Compound & Symmetry & Theory & Distance to the next valence band [eV] \\
\hline
Tl2Hg3F8 & C2/m & DFT (r2SCAN) & 0.06 \\
CsInPo2 & I4/mcm, no. 140 & r2SCAN+rVV10 & 0.00 \\
C2H9GaN2 & Cc & r2SCAN+rVV10 & 0.48 \\
Cs3Sc3ZrS8 & R-3m, no. 166 & r2SCAN+rVV10 & 0.00 \\
C3H8CaNO7P & P21 & r2SCAN+rVV10 & 0.00 \\
NaYSi2O6 & C2/c, no. 15 & DFT (r2SCAN) & 0.00 \\
C11H8O3 & C2/c & r2SCAN+rVV10 & 0.00 \\
TlCeAgS3 & Cmcm, no. 63 & r2SCAN+rVV10 & 0.07 \\